DFT-HSE06 run on Li2BaMnV2O8 (P-3) finished: sizes of the largest moments within atomic spheres (Mn) = 4.24 μB
DFT-HSE06 run on HgMn3O7 (R-3) finished: sizes of the largest moments within atomic spheres (Mn) = 2.61 μB
DFT-HSE06 run on CrSnIrO6 (P4_2nm) finished: sizes of the largest moments within atomic spheres (Cr) = 2.39 μB, sizes of the largest moments within atomic spheres (Ir) = 0.84 μB, sizes of the largest moments within atomic spheres (O) = 0.12 μB
DFT-HSE06 run on KNiCl3 (P63/mmc) finished: sizes of the largest moments within atomic spheres (Ni) = 1.68 μB